{"compound": "ScNbFeAl3", "space_group": "Cm, monoclinic", "method": "r²SCAN", "remark": "the magnetic order is undecided", "magnetic moment per formula unit [μB]": 0.00}
{"compound": "Ge17Se2", "space_group": "R-3m", "method": "GGA-PBEsol", "magnetic moment per formula unit [μB]": 0.00}
{"compound": "Sr24MoSi7O7N", "space_group": "P1", "method": "r²SCAN+rVV10", "magnetic moment per formula unit [μB]": 0.00}
{"compound": "ErYSe2", "space_group": "P4/mmm, tetragonal", "method": "r²SCAN", "remark": "4f moments left out", "magnetic moment per formula unit [μB]": 0.00}
{"compound": "SrSmO(BO3)", "space_group": "Amm2, orthorhombic", "method": "GGA-PBEsol", "remark": "4f moments left out", "magnetic moment per formula unit [μB]": 0.00}
{"compound": "Ag8Hg7WSb8Se16", "space_group": "P1, triclinic", "method": "r²SCAN+rVV10", "magnetic moment per formula unit [μB]": 0.00}
{"compound": "thorium tritelluride", "space_group": "Cmcm, orthorhombic", "method": "optB88-vdW", "magnetic moment per formula unit [μB]": 0.00}
{"compound": "CoNi4Ru2Al4", "space_group": "P3m1, trigonal", "method": "r²SCAN", "remark": "another spin order may be lower", "magnetic moment per formula unit [μB]": 3.39}
{"compound": "Ag2BeSnTe4", "space_group": "I-4, tetragonal", "method": "HSE06+D3", "magnetic moment per formula unit [μB]": 0.00}
{"compound": "paraelectric lithium niobate", "space_group": "R-3c, rhombohedral", "method": "HSE", "magnetic moment per formula unit [μB]": 0.00}
{"compound": "InGe2SbTe5", "space_group": "P3m1, trigonal", "method": "r²SCAN+rVV10", "magnetic moment per formula unit [μB]": 0.00}
{"compound": "Ca3GeBr2", "space_group": "C2/m, monoclinic", "method": "HSE", "magnetic moment per formula unit [μB]": 0.00}
{"compound": "VSnSe4", "space_group": "P-1, triclinic", "method": "HSE", "remark": "another spin order may be lower", "magnetic moment per formula unit [μB]": 1.43}
{"compound": "RbLuBr4", "space_group": "I4_1/a, tetragonal", "method": "GGA-PBE", "magnetic moment per formula unit [μB]": 0.00}
{"compound": "LiBiSe2", "space_group": "R-3m", "method": "r²SCAN+D4", "magnetic moment per formula unit [μB]": 0.00}
{"compound": "schafarzikite (FeSb2O4)", "method": "r²SCAN+U+rVV10", "magnetic moment per formula unit [μB]": 0.00}